Calculated properties

Formula  Symmetry  Case  Method  Remark  Result
BiSb3Se6  P21/m  Se on Sb's site, site 2e at 0.35 0.25 0.93, in the growth that favours it most  r2SCAN+rVV10 with HSE06 band edges  -  formation energy at the VBM for charge state +1 0.64 eV; formation energy at the VBM for charge state -1 1.15 eV
BaThBr₆  Pmma  La atom occupying a Ba lattice site, under the most favorable growth conditions for the defect  r2SCAN+rVV10 with HSE06 band edges  further charges may be stable; Its formation energy is below zero at every Fermi level, so either the crystal takes up this defect in bulk, or a competing phase that would limit it isn't listed  formation energy at the VBM for charge state +1 -3.38 eV; formation energy at the VBM for charge state 0 -0.15 eV
ZnAl₂O₄ spinel  -  Li atom occupying a Zn lattice site, under the most favorable growth conditions for the defect  r2SCAN with HSE06 band edges  further charges may be stable  formation energy at the VBM for charge state 0 1.83 eV; formation energy at the VBM for charge state -1 3.04 eV
YWN₃  P2₁/m  C atom occupying a N lattice site, 2e site (0.63, 0.25, 0.09), in equilibrium with the decomposition products of the host  r2SCAN with HSE06 band edges  -  formation energy at the VBM for charge state -1 3.83 eV
BaAl4S7  Pmn21  Al on S's site, site 4b at 0.25 0.17 0.03, in the growth that favours it most  r2SCAN with HSE06 band edges  further charges may be stable  formation energy at the VBM for charge state -3 12.71 eV
ordered Hg₀.₂₅Cd₀.₇₅Cl₂  R3̄m  antisite Hg on the Cd sublattice, host decomposition products as atomic reservoirs  r2SCAN+rVV10 with HSE06 band edges  further charges may be stable  formation energy at the VBM for charge state 0 0.09 eV
zinc-blende AlP  F4̄3m  S atom occupying a P lattice site, under the most favorable growth conditions for the defect  r2SCAN with HSE06 band edges  further charges may be stable  formation energy at the VBM for charge state +1 -1.31 eV; formation energy at the VBM for charge state 0 0.93 eV
ordered Hg₀.₂₅Cd₀.₇₅Se  P4̄3m  Li atom occupying a Cd lattice site, under the most favorable growth conditions for the defect  r2SCAN+rVV10 with HSE06 band edges  further charges may be stable  formation energy at the VBM for charge state +1 0.87 eV; formation energy at the VBM for charge state -1 0.98 eV